Compound & Symmetry & Method & Result \\
\hline
rhombohedral BiTlSeTe & R3m & DFT-LDA & volume of the conventional unit cell (hexagonal axes) 358.6 Å³; number of atoms in the cell 12 \\
monoclinic FeSrLiF$_{6}$ & P2$_{1}$/c & r2SCAN+U & volume of the conventional unit cell 471.2 Å³; number of atoms in the cell 36; volume per atom 13.09 Å³ \\
tetragonal Ta$_{2}$RaRb$_{2}$O$_{7}$ & I4/mmm & r2SCAN meta-GGA & volume of the conventional unit cell (24 atoms) 375.1 Å³ \\
tetragonal FeNi$_{3}$ & I4/mmm & DFT (PBE) & volume of the conventional unit cell (8 atoms) 88.90 Å³; volume per atom 11.11 Å³ \\